DFT results

With r2SCAN with the coupling to phonons, we obtain for B33 HfPt (No. 63) a γ (r2SCAN) of 2.40 mJ/(mol K²).